At the PBEsol level, MoSi₄C₅ [P3m1, #156] (remark: without LO-TO splitting) shows a top zone-centre optical mode of 855 cm-1. According to r2SCAN, Zn₂Au₄CuMg [R3̄m, #166] has a calculated E_g^SOC of 0.00 eV. According to LDA, PdTa₃ [Cmmm, #65] (at 8 GPa) has an electronic DOS in a window of about ±0.2 eV centered on the Fermi energy of 0.890 states/eV per atom and an average band velocity magnitude at E_F of 4.295 10⁵ m/s. At the r2SCAN level, Fr2(NH3)H2 [Cm] shows a main component V_zz of the EFG tensor at N of -6.93 ×10²¹ V/m², an electric field gradient asymmetry η at the nitrogen nucleus of 0.10, an unsigned quadrupole coupling constant (QCC) of N of 3.43 MHz and a highest nuclear quadrupole resonance frequency of nitrogen of 2.65 MHz. According to vdW-DF2, CaSn2N2 [R-3m] has a bulk elastic modulus of 32 GPa. According to r2SCAN, CuSc₂Si₂ [P4/mbm, #127] has a bulk elastic modulus of 109 GPa. According to r²SCAN shifted to the HSE06 gap, PaBiLi₂O₆ [R3̄, #148] has an energy at which direct absorption first reaches 1 per micrometre of 3.67 eV, a calculated blueshift of the absorption onset from the bandgap of 0.40 eV, an energy at which direct absorption first reaches 10 per micrometre of 3.77 eV, a coefficient of direct absorption for 589 nm light of 0.00 per μm and a theoretical maximum power conversion efficiency of a 0.5 μm thick solar cell from direct absorption of 0.5 %. According to r2SCAN, ErNi4Au [F-43m] has an elastic stiffness constant C11 of 257 GPa, an elastic stiffness constant C12 of 122 GPa and an elastic stiffness constant C44 of 81.6 GPa. At the r²SCAN+rVV10 level, Sr2RhAs2 [C2/m] shows an average volume per atom of 24.6 Å3/atom. At the r²SCAN, against HSE06's band edges level, Y on Ti's site in brookite TiO2 [Pbca] shows a donor energy level below the bottom of the conduction band of 3.40 eV, an acceptor ionization energy of 0.46 eV and an ionisation energy of the defect's deepest level with respect to the closer band edge of 0.46 eV. According to HSE06+BSE, TiGeO₄ [C2/m, #12] (C2/m order with 75% unlike pairs) has a binding energy of the lowest zero-momentum exciton of 0.813 eV, an energy of the first bright exciton of 3.879 eV, a photon energy at which the absorption coefficient reaches 10 μm⁻¹ of 3.865 eV, a reflectance (589 nm) of 14.28 % and an index of refraction at 589 nm of 2.215. According to HSE06, substitutional Cd on the Mg site (12-fold site) in Al₂Mg₆Ba [P4/mmm, #123] (1 in 48) has an electronic DOS in a window of about ±0.4 eV centered on the Fermi energy of 0.370 states/eV per atom. According to r2SCAN, PtNi₂Fe [P4/mmm, #123] has a magnetic polarization J of 1.26 T and a spin polarization at E_F of -55 %. According to r²SCAN+U, SrFePO₄F₂ [P2₁/c, #14] has an electron DOS effective mass of 26 m₀, an electron effective density of states (Nc) at room temperature of 3.3e+21 per cm³, an energy difference from the first conduction band to the next with the same spin of 0.00 eV, a hole mass of 5.2 m₀, a hole density-of-states effective mass of 4.8 m₀ and an effective density of states in the valence band at room temperature of 2.6e+20 per cm³. At the r²SCAN+rVV10 level, C6H20CuN10 [P-1] shows an avg. Bader charge (Cu) of 1.06 e, an avg. Bader charge (C) of 0.22 e, an avg. Bader charge (N) of -0.62 e and an avg. Bader charge (H) of 0.19 e. According to r2SCAN, La3AlVS7 [P63] has an enthalpy of formation of -2.12 eV atom⁻¹.